| compound | space group | case | functional | remark | result |
|---|---|---|---|---|---|
| GaPO3S | P1 | hole-type charge carriers | HSE06 + SOC | - | thermoelectric power at 900 K and a carrier density of 1e+18 cm⁻³ 812 μV/K; thermoelectric power at 900 K and a carrier density of 1e+19 cm⁻³ 614 μV/K; thermoelectric power at 900 K and a carrier density of 1e+20 cm⁻³ 415 μV/K; thermoelectric power at 900 K and a carrier density of 1e+21 cm⁻³ 215 μV/K |
| Ba2CaSnSe4 | P2/m | electrons | HSE06 + SOC | - | thermoelectric power at 900 K and a carrier density of 1e+18 cm⁻³ -662 μV/K; thermoelectric power at 900 K and a carrier density of 1e+19 cm⁻³ -464 μV/K; thermoelectric power at 900 K and a carrier density of 1e+20 cm⁻³ -271 μV/K; thermoelectric power at 900 K and a carrier density of 1e+21 cm⁻³ -108 μV/K |
| Ba3SiS5 | I4/mcm | electrons | r2SCAN + SOC | - | thermoelectric power at 900 K and a carrier density of 1e+18 cm⁻³ -695 μV/K; thermoelectric power at 900 K and a carrier density of 1e+19 cm⁻³ -497 μV/K; thermoelectric power at 900 K and a carrier density of 1e+20 cm⁻³ -303 μV/K; thermoelectric power at 900 K and a carrier density of 1e+21 cm⁻³ -124 μV/K |
| BiAsTe3 | P21/m | electrons | r2SCAN + SOC | The undoped crystal's own electrons and holes change the coefficient by 10 μV/K or more up to 10¹⁸ per cm³ at 300 K, up to 10¹⁹ at 600 K and up to 10²⁰ at 900 K, and the second set's often at heavier doping and lower temperature too. Those values hang on the gap, and on giving electrons and holes the same relaxation time. r2SCAN usually makes a gap too narrow. HSE06 gives these bands a gap of 0.40 eV | thermoelectric power at 900 K and a carrier density of 1e+18 cm⁻³ -67 μV/K; thermoelectric power at 900 K and a carrier density of 1e+19 cm⁻³ -87 μV/K; thermoelectric power at 900 K and a carrier density of 1e+20 cm⁻³ -173 μV/K; thermoelectric power at 900 K and a carrier density of 1e+21 cm⁻³ -65 μV/K |
| LiNbO3-type PbZnO3 | - | hole-type charge carriers | HSE06 + SOC | - | thermoelectric power at 900 K and a carrier density of 1e+18 cm⁻³ 617 μV/K; thermoelectric power at 900 K and a carrier density of 1e+19 cm⁻³ 665 μV/K; thermoelectric power at 900 K and a carrier density of 1e+20 cm⁻³ 469 μV/K; thermoelectric power at 900 K and a carrier density of 1e+21 cm⁻³ 273 μV/K |
| ZnAl2TeSe3 | P1 | hole-type charge carriers | HSE06 + SOC | - | thermoelectric power at 900 K and a carrier density of 1e+18 cm⁻³ 726 μV/K; thermoelectric power at 900 K and a carrier density of 1e+19 cm⁻³ 528 μV/K; thermoelectric power at 900 K and a carrier density of 1e+20 cm⁻³ 331 μV/K; thermoelectric power at 900 K and a carrier density of 1e+21 cm⁻³ 146 μV/K |
| SrGa2As2 | P2/m | electrons in the conduction band | r2SCAN + SOC | The undoped crystal's own electrons and holes change the coefficient by 10 μV/K or more up to 10¹⁸ per cm³ at 900 K, and the second set's often at heavier doping and lower temperature too. Those values hang on the gap, and on giving electrons and holes the same relaxation time. r2SCAN usually makes a gap too narrow. HSE06 gives these bands a gap of 0.83 eV | thermoelectric power at 900 K and a carrier density of 1e+18 cm⁻³ -333 μV/K; thermoelectric power at 900 K and a carrier density of 1e+19 cm⁻³ -352 μV/K; thermoelectric power at 900 K and a carrier density of 1e+20 cm⁻³ -219 μV/K; thermoelectric power at 900 K and a carrier density of 1e+21 cm⁻³ -108 μV/K |
| BaSrMgP2 | Cmc21 | electrons | HSE06 + SOC | - | thermoelectric power at 900 K and a carrier density of 1e+18 cm⁻³ -626 μV/K; thermoelectric power at 900 K and a carrier density of 1e+19 cm⁻³ -429 μV/K; thermoelectric power at 900 K and a carrier density of 1e+20 cm⁻³ -247 μV/K; thermoelectric power at 900 K and a carrier density of 1e+21 cm⁻³ -112 μV/K |
| K2SiO2(NH2)2 | P21/c | electrons in the conduction band | HSE06 + SOC | - | thermoelectric power at 900 K and a carrier density of 1e+18 cm⁻³ -542 μV/K; thermoelectric power at 900 K and a carrier density of 1e+19 cm⁻³ -345 μV/K; thermoelectric power at 900 K and a carrier density of 1e+20 cm⁻³ -163 μV/K |
| Sb4O5Br2 | P21/c | electrons in the conduction band | r2SCAN + SOC | - | thermoelectric power at 900 K and a carrier density of 1e+18 cm⁻³ -673 μV/K; thermoelectric power at 900 K and a carrier density of 1e+19 cm⁻³ -476 μV/K; thermoelectric power at 900 K and a carrier density of 1e+20 cm⁻³ -285 μV/K; thermoelectric power at 900 K and a carrier density of 1e+21 cm⁻³ -127 μV/K |
| Hg2CdTe2S | Cmc21 | electrons | r2SCAN + SOC | The undoped crystal's own electrons and holes change the coefficient by 10 μV/K or more up to 10¹⁸ per cm³ at 600 K and up to 10¹⁹ at 900 K, and the second set's often at heavier doping and lower temperature too. Those values hang on the gap, and on giving electrons and holes the same relaxation time. r2SCAN usually makes a gap too narrow. HSE06 gives these bands a gap of 0.47 eV | thermoelectric power at 900 K and a carrier density of 1e+18 cm⁻³ -106 μV/K; thermoelectric power at 900 K and a carrier density of 1e+19 cm⁻³ -105 μV/K |
| β-sodium gallate | - | hole-type charge carriers | r2SCAN + SOC | - | thermoelectric power at 900 K and a carrier density of 1e+18 cm⁻³ 886 μV/K; thermoelectric power at 900 K and a carrier density of 1e+19 cm⁻³ 688 μV/K; thermoelectric power at 900 K and a carrier density of 1e+20 cm⁻³ 490 μV/K; thermoelectric power at 900 K and a carrier density of 1e+21 cm⁻³ 294 μV/K |
| BiCuSCl2 | Cmcm | holes | r2SCAN + SOC | The undoped crystal's own electrons and holes change the coefficient by 10 μV/K or more up to 10¹⁹ per cm³ at 600 K and up to 10²⁰ at 900 K, and the second set's often at heavier doping and lower temperature too. Those values, of which some even have their sign reversed, hang on the gap, and on giving electrons and holes the same relaxation time. r2SCAN usually makes a gap too narrow. HSE06 gives these bands a gap of 1.26 eV | thermoelectric power at 900 K and a carrier density of 1e+18 cm⁻³ -128 μV/K; thermoelectric power at 900 K and a carrier density of 1e+19 cm⁻³ -83 μV/K; thermoelectric power at 900 K and a carrier density of 1e+20 cm⁻³ 246 μV/K; thermoelectric power at 900 K and a carrier density of 1e+21 cm⁻³ 194 μV/K |
| tetragonal tungsten trioxide | P4/ncc | electrons in the conduction band | HSE06 + SOC | - | thermoelectric power at 900 K and a carrier density of 1e+18 cm⁻³ -614 μV/K; thermoelectric power at 900 K and a carrier density of 1e+19 cm⁻³ -416 μV/K; thermoelectric power at 900 K and a carrier density of 1e+20 cm⁻³ -218 μV/K; thermoelectric power at 900 K and a carrier density of 1e+21 cm⁻³ -49 μV/K |
| Ba2LaSbO6 | C2/m | electrons in the conduction band | HSE06 + SOC | - | thermoelectric power at 900 K and a carrier density of 1e+18 cm⁻³ -644 μV/K; thermoelectric power at 900 K and a carrier density of 1e+19 cm⁻³ -447 μV/K; thermoelectric power at 900 K and a carrier density of 1e+20 cm⁻³ -259 μV/K; thermoelectric power at 900 K and a carrier density of 1e+21 cm⁻³ -109 μV/K |
| BiB4O6(OH)3 | P-1 | hole-type charge carriers | r2SCAN + SOC | - | thermoelectric power at 900 K and a carrier density of 1e+18 cm⁻³ 768 μV/K; thermoelectric power at 900 K and a carrier density of 1e+19 cm⁻³ 569 μV/K; thermoelectric power at 900 K and a carrier density of 1e+20 cm⁻³ 371 μV/K; thermoelectric power at 900 K and a carrier density of 1e+21 cm⁻³ 172 μV/K |
| KBiP2S6 | P21 | electrons in the conduction band | r2SCAN + SOC | - | thermoelectric power at 900 K and a carrier density of 1e+18 cm⁻³ -723 μV/K; thermoelectric power at 900 K and a carrier density of 1e+19 cm⁻³ -525 μV/K; thermoelectric power at 900 K and a carrier density of 1e+20 cm⁻³ -326 μV/K; thermoelectric power at 900 K and a carrier density of 1e+21 cm⁻³ -121 μV/K |
| MgCdTeSe | I212121 | hole-type charge carriers | HSE06 + SOC | - | thermoelectric power at 900 K and a carrier density of 1e+18 cm⁻³ 691 μV/K; thermoelectric power at 900 K and a carrier density of 1e+19 cm⁻³ 494 μV/K; thermoelectric power at 900 K and a carrier density of 1e+20 cm⁻³ 305 μV/K; thermoelectric power at 900 K and a carrier density of 1e+21 cm⁻³ 147 μV/K |
| Ca3BiAs | Pmmn | hole-type charge carriers | r2SCAN + SOC | The undoped crystal's own electrons and holes change the coefficient by 10 μV/K or more up to 10¹⁹ per cm³ at 900 K, and the second set's often at heavier doping and lower temperature too. Those values, of which some even have their sign reversed, hang on the gap, and on giving electrons and holes the same relaxation time. r2SCAN usually makes a gap too narrow. HSE06 gives these bands a gap of 0.90 eV | thermoelectric power at 900 K and a carrier density of 1e+19 cm⁻³ 391 μV/K; thermoelectric power at 900 K and a carrier density of 1e+20 cm⁻³ 251 μV/K; thermoelectric power at 900 K and a carrier density of 1e+21 cm⁻³ 109 μV/K |
| TiNbSbO6 | P-1 | electrons in the conduction band | HSE06 + SOC | - | thermoelectric power at 900 K and a carrier density of 1e+18 cm⁻³ -840 μV/K; thermoelectric power at 900 K and a carrier density of 1e+19 cm⁻³ -641 μV/K; thermoelectric power at 900 K and a carrier density of 1e+20 cm⁻³ -443 μV/K; thermoelectric power at 900 K and a carrier density of 1e+21 cm⁻³ -243 μV/K |
| Bi2Sb2Te3Se3 | R3m | hole-type charge carriers | HSE06 + SOC | - | thermoelectric power at 900 K and a carrier density of 1e+20 cm⁻³ 185 μV/K; thermoelectric power at 900 K and a carrier density of 1e+21 cm⁻³ 99 μV/K |
| beta-lutetium pyrosilicate | - | electrons in the conduction band | HSE06 + SOC | - | thermoelectric power at 900 K and a carrier density of 1e+18 cm⁻³ -540 μV/K; thermoelectric power at 900 K and a carrier density of 1e+19 cm⁻³ -344 μV/K; thermoelectric power at 900 K and a carrier density of 1e+20 cm⁻³ -161 μV/K |
| Cu3NbTe3S | R3m | electrons | r2SCAN + SOC | The undoped crystal's own electrons and holes change the coefficient by 10 μV/K or more up to 10¹⁸ per cm³ at 900 K, and the second set's often at heavier doping and lower temperature too. Those values hang on the gap, and on giving electrons and holes the same relaxation time. r2SCAN usually makes a gap too narrow. HSE06 gives these bands a gap of 1.39 eV | thermoelectric power at 900 K and a carrier density of 1e+18 cm⁻³ -434 μV/K; thermoelectric power at 900 K and a carrier density of 1e+19 cm⁻³ -533 μV/K; thermoelectric power at 900 K and a carrier density of 1e+20 cm⁻³ -340 μV/K; thermoelectric power at 900 K and a carrier density of 1e+21 cm⁻³ -151 μV/K |
| Sb2O2(SO4) | P21212 | hole-type charge carriers | r2SCAN + SOC | - | thermoelectric power at 900 K and a carrier density of 1e+18 cm⁻³ 789 μV/K; thermoelectric power at 900 K and a carrier density of 1e+19 cm⁻³ 590 μV/K; thermoelectric power at 900 K and a carrier density of 1e+20 cm⁻³ 392 μV/K; thermoelectric power at 900 K and a carrier density of 1e+21 cm⁻³ 191 μV/K |
| BaIn2P2 | P21/m | holes | HSE06 + SOC | - | thermoelectric power at 900 K and a carrier density of 1e+18 cm⁻³ 542 μV/K; thermoelectric power at 900 K and a carrier density of 1e+19 cm⁻³ 414 μV/K; thermoelectric power at 900 K and a carrier density of 1e+20 cm⁻³ 223 μV/K; thermoelectric power at 900 K and a carrier density of 1e+21 cm⁻³ 66 μV/K |
| weberite-type Y3TaO7 | C2221 | electrons in the conduction band | HSE06 + SOC | - | thermoelectric power at 900 K and a carrier density of 1e+18 cm⁻³ -737 μV/K; thermoelectric power at 900 K and a carrier density of 1e+19 cm⁻³ -539 μV/K; thermoelectric power at 900 K and a carrier density of 1e+20 cm⁻³ -342 μV/K; thermoelectric power at 900 K and a carrier density of 1e+21 cm⁻³ -155 μV/K |
| 4H-aluminum nitride | P63mc | electrons in the conduction band | HSE06 + SOC | - | thermoelectric power at 900 K and a carrier density of 1e+18 cm⁻³ -628 μV/K; thermoelectric power at 900 K and a carrier density of 1e+19 cm⁻³ -430 μV/K; thermoelectric power at 900 K and a carrier density of 1e+20 cm⁻³ -239 μV/K; thermoelectric power at 900 K and a carrier density of 1e+21 cm⁻³ -93 μV/K |
| PdPt3Se8 | R-3m | hole-type charge carriers | HSE06 + SOC | - | thermoelectric power at 900 K and a carrier density of 1e+18 cm⁻³ -58 μV/K; thermoelectric power at 900 K and a carrier density of 1e+19 cm⁻³ -48 μV/K; thermoelectric power at 900 K and a carrier density of 1e+20 cm⁻³ 55 μV/K; thermoelectric power at 900 K and a carrier density of 1e+21 cm⁻³ 92 μV/K |
| Hf2ZrPd4Sb4 | I-42m | hole-type charge carriers | HSE06 + SOC | - | thermoelectric power at 900 K and a carrier density of 1e+18 cm⁻³ 462 μV/K; thermoelectric power at 900 K and a carrier density of 1e+19 cm⁻³ 519 μV/K; thermoelectric power at 900 K and a carrier density of 1e+20 cm⁻³ 327 μV/K; thermoelectric power at 900 K and a carrier density of 1e+21 cm⁻³ 142 μV/K |
| double perovskite Ca2AlTaO6 | - | electrons in the conduction band | HSE06 + SOC | - | thermoelectric power at 900 K and a carrier density of 1e+18 cm⁻³ -764 μV/K; thermoelectric power at 900 K and a carrier density of 1e+19 cm⁻³ -565 μV/K; thermoelectric power at 900 K and a carrier density of 1e+20 cm⁻³ -369 μV/K; thermoelectric power at 900 K and a carrier density of 1e+21 cm⁻³ -185 μV/K |
| Mg2SnF6 | P-31m | hole-type charge carriers | HSE06 + SOC | - | thermoelectric power at 900 K and a carrier density of 1e+18 cm⁻³ 761 μV/K; thermoelectric power at 900 K and a carrier density of 1e+19 cm⁻³ 563 μV/K; thermoelectric power at 900 K and a carrier density of 1e+20 cm⁻³ 366 μV/K; thermoelectric power at 900 K and a carrier density of 1e+21 cm⁻³ 182 μV/K |
| BaAuScSe3 | P21/m | holes | HSE06 + SOC | - | thermoelectric power at 900 K and a carrier density of 1e+18 cm⁻³ 396 μV/K; thermoelectric power at 900 K and a carrier density of 1e+19 cm⁻³ 397 μV/K; thermoelectric power at 900 K and a carrier density of 1e+20 cm⁻³ 210 μV/K; thermoelectric power at 900 K and a carrier density of 1e+21 cm⁻³ 51 μV/K |